Simulation summary

Magnesium-site aluminum (AlMg) in Mg4TeSe2S in P-4m2 (site 2g at 0 0.5 0.15, in the growth that favours it most) was studied in r²SCAN+rVV10 with HSE06 band edges (remark: further charges may be stable), where its formation energy with Fermi level in mid gap equals 0.05 eV.
Within r²SCAN with HSE06 band edges, oxygen-site phosphorus (PO) in alpha-Al2O3 (in the growth that favours it most) (remark: further charges may be stable) is found to have a formation energy with Fermi level in mid gap of 6.64 eV.
Within r²SCAN+rVV10 with HSE06 band edges, Zn on Sb's site in SrZn2Sb2 in P-3m1 (in the growth that favours it most) is found to have a formation energy with Fermi level in mid gap of 2.04 eV.
Within r²SCAN with HSE06 band edges, an aluminum vacancy (VAl) in LaAlO3 in Cmcm (site 4c at 0 0.41 0.25, in the growth that favours it most) is found to have a formation energy with Fermi level in mid gap of 2.12 eV.